DFT results

[r2SCAN] SnTiF₆ in #12: density = 3.33 g cm⁻³
[r²SCAN+U] Fe₂BaO₄ in #14: density = 4.71 g cm⁻³, decomposition energy (negative if stable) = 9 meV per atom; vs measured: Fe2BaO4 (hexagonal, P63/mmc): density 4.78 g/cm³ (298 K, X-ray)
[r²SCAN+rVV10] CoTaSe4 in Pmn21: density = 7.36 g cm⁻³
[r2SCAN] Sn₂Mg₂PAs₃ in #6: density = 4.170 g cm⁻³, average nearest-neighbor distance ⟨d_NN⟩ = 2.555 angstrom, a-axis lattice constant = 7.302 angstrom, length of lattice vector b = 8.525 angstrom, c = 7.322 angstrom, β angle of the conventional unit cell = 108.8 deg
[r²SCAN+rVV10] a-Hf-Y-Al-Zr-O (cation ratio Hf:Y:Al:Zr = 48:26:20:6) (remark: a learned potential made the glass): density = 7.11 g cm⁻³
[r²SCAN+U] V6O11 in Cmcm: density = 4.29 g cm⁻³
[r²SCAN+rVV10] a-Al-Mg-Y-O (cation ratio Al:Mg:Y = 66:25:9) (remark: a learned potential made the glass): density = 3.340 g cm⁻³, tensile modulus = 136 GPa, mean number of nearest neighbours around a cation = 4.79, avg. bond length = 1.922 angstrom, energy of formation = -3.22 eV/atom
[r2SCAN] NbOF in P-1: density = 5.11 g cm⁻³, decomposition energy (negative if stable) = 50 meV per atom, atomization energy per atom = 6.18 eV/atom
[PBEsol] BiSn₂Ba in #8: density = 7.78 g cm⁻³, DOS at the Fermi level = 0.48 per eV per atom
[r2SCAN] Mn2AlN in P63/mmc: density = 5.40 g cm⁻³, decomposition energy (negative if stable) = 371 meV per atom, atomization energy per atom = 4.15 eV/atom, DOS at the Fermi level = 0.32 per eV per atom
[r2SCAN] Mn₂SiB₂ in #127: density = 5.99 g cm⁻³, decomposition energy (negative if stable) = 93 meV per atom, atomization energy per atom = 4.98 eV/atom, DOS at the Fermi level = 0.25 per eV per atom
[r²SCAN+rVV10] Al₄Si₂C₅ in #166: density = 3.07 g cm⁻³, decomposition energy (negative if stable) = 73 meV per atom, atomization energy per atom = 5.93 eV/atom
[r²SCAN+rVV10] a-In-Hf-O (cation ratio In:Hf = 70:30) (remark: a learned potential made the glass): density = 7.61 g cm⁻³
[r2SCAN] SrN₂ in #139: density = 4.15 g cm⁻³, decomposition energy (negative if stable) = -182 meV per atom, atomization energy per atom = 4.44 eV/atom, DOS at the Fermi level = 0.03 per eV per atom
[r2SCAN] Mo₂₆Sb in #166: density = 10.06 g cm⁻³, decomposition energy (negative if stable) = 148 meV per atom, atomization energy per atom = 5.37 eV/atom, DOS at the Fermi level = 0.61 per eV per atom
[r²SCAN+rVV10] amorphous gallium-germanium-tellurium (14 at.% Ga, 37 at.% Ge and 49 at.% Te) (remark: a learned potential made the glass): density = 5.404 g cm⁻³, tensile modulus = 32.051 GPa, mean number of nearest neighbours = 3.167, avg. bond length = 2.662 angstrom, energy of formation = -0.040 eV/atom
[r2SCAN] NiCu₃Se₄ in #121: density = 5.89 g cm⁻³
[r2SCAN] FeB₇ in #44: density = 3.52 g cm⁻³, decomposition energy (negative if stable) = 110 meV per atom, atomization energy per atom = 5.96 eV/atom, DOS at the Fermi level = 0.08 per eV per atom
[r2SCAN] BaMg2In2N4 in I41/a: density = 5.66 g cm⁻³, decomposition energy (negative if stable) = 25 meV per atom, atomization energy per atom = 3.85 eV/atom
[r2SCAN] Mn₄Dy₃SrSi₄ in #99: density = 6.19 g cm⁻³, decomposition energy (negative if stable) = 37 meV per atom, DOS at the Fermi level = 0.52 per eV per atom
[r2SCAN] ilmenite SnMgO₃: density = 5.62 g cm⁻³, atomization energy per atom = 5.01 eV/atom
[r2SCAN] Pd₄Fe₃ in #139: density = 10.14 g cm⁻³, decomposition energy (negative if stable) = 7 meV per atom, atomization energy per atom = 4.48 eV/atom, DOS at the Fermi level = 0.61 per eV per atom
[r²SCAN+rVV10] Ag₃Rb₃Sb₂ in #166: density = 5.21 g cm⁻³, decomposition energy (negative if stable) = -16 meV per atom, atomization energy per atom = 2.59 eV/atom
[r2SCAN] Ga₃AlAu₂Cu₂Ta₁₆ in #97: density = 14.88 g cm⁻³, average nearest-neighbor distance ⟨d_NN⟩ = 2.613 angstrom, a-axis lattice constant = 8.954 angstrom, c = 10.17 angstrom, Ga–neighbour distance averaged over the 10 closest atoms = 2.685 angstrom, Al–neighbour distance averaged over the 10 closest atoms = 2.661 angstrom
[r2SCAN] Nb₃Ti₅ in #25: density = 6.08 g cm⁻³, decomposition energy (negative if stable) = 54 meV per atom, atomization energy per atom = 5.29 eV/atom, DOS at the Fermi level = 1.14 per eV per atom
[r²SCAN+rVV10] amorphous Nb58Ti32Zr10 oxide (remark: a learned potential made the glass): density = 4.440 g cm⁻³, tensile modulus = 95.748 GPa, mean number of nearest neighbours around a cation = 5.710, avg. bond length = 1.979 angstrom, energy of formation = -3.050 eV/atom
[r2SCAN] Sn₂CuAuPd₄ in #38: density = 11.86 g cm⁻³, average nearest-neighbor distance ⟨d_NN⟩ = 2.757 angstrom, a-axis lattice constant = 4.619 angstrom, length of lattice vector b = 5.823 angstrom, c = 9.616 angstrom, mean distance d_avg of the 12 nearest atoms from the Pd site = 2.843 angstrom
[r²SCAN+rVV10] a-Hf-Al-Si-O (cation ratio Hf:Al:Si = 65:27:8) (remark: a learned potential made the glass): density = 7.50 g cm⁻³
[r2SCAN] Mn₅ZnCu₂Te₈ in #115: density = 5.27 g cm⁻³, decomposition energy (negative if stable) = 51 meV per atom, atomization energy per atom = 3.15 eV/atom, DOS at the Fermi level = 0.31 per eV per atom
[r2SCAN] Co₂Lu₂Y₂Mg₃ in #6: density = 5.749 g cm⁻³, average nearest-neighbor distance ⟨d_NN⟩ = 2.715 angstrom
[PBEsol] TaHf₂N₂ in #160: density = 14.46 g cm⁻³, decomposition energy (negative if stable) = 69 meV per atom, DOS at the Fermi level = 0.35 per eV per atom
[r²SCAN+rVV10] VCuBiO₆ in #1: density = 6.01 g cm⁻³, decomposition energy (negative if stable) = 54 meV per atom, atomization energy per atom = 4.77 eV/atom